First-principles data

indium chloride (InCl₂) in Pnna; a calculation of effective masses (r²SCAN on HSE06's structure, without spin-orbit coupling); energy separation between the CBM and the opposite-spin conduction band edge: 0.00 eV; energy separation to the next conduction band at the CBM: 0.21 eV; minimum splitting between the top two valence bands near the VBM: 0.00 eV; mh* along the lightest direction: 2.25 m₀; mh* along the heaviest direction: 39.28 m₀; energy separation between the VBM and the opposite-spin valence band edge: 0.00 eV
RbAgBi2O4 in C2/m; r²SCAN; energy separation between the CBM and the opposite-spin conduction band edge: 0.00 eV; energy separation to the next conduction band at the CBM: 1.18 eV; minimum splitting between the top two valence bands near the VBM: 0.56 eV; mh* along the lightest direction: 0.88 m₀; mh* along the heaviest direction: 4.29 m₀; energy separation between the VBM and the opposite-spin valence band edge: 0.00 eV